Within r²SCAN+rVV10, CsVN2 (Cmce) is found to have a total spin moment of 0.00 μB/formula unit. Within rev-vdW-DF2, NaZnAs (P4/nmm) is found to have a total spin moment of 0.00 μB/formula unit. Mn3O4 (I4_1/amd) was studied in r²SCAN+U, where its total spin moment equals 0.00 μB/formula unit. Within HSEsol, CsTe4 (P2_1/c) is found to have a total spin moment of 0.00 μB/formula unit. NbFe3Ni12 (Im-3m) was studied in r2SCAN, where its total spin moment equals 15.51 μB/formula unit. Within r2SCAN, TlPt2S3 (P-3m1) is found to have a total spin moment of 0.00 μB/formula unit. YTaF8 (I2_12_12_1) was studied in r²SCAN+rVV10, where its total spin moment equals 0.00 μB/formula unit. Within r2SCAN, MnPd4Zn3 (Pmmm) is found to have a total spin moment of 4.68 μB/formula unit. Within r²SCAN+rVV10, Co5CuGa4 (P4/mmm) (remark: other calculations of this phase find no net moment) is found to have a total spin moment of 3.01 μB/formula unit. Within PBE, Pa3Sb4 (I-43d) is found to have a total spin moment of 2.37 μB/formula unit. CeRhHg2In3 (P-4m2) was studied in PBEsol (remark: another spin order may be lower), where its total spin moment equals 0.71 μB/formula unit. MnS (R-3m) was studied in r2SCAN, where its total spin moment equals 0.00 μB/formula unit.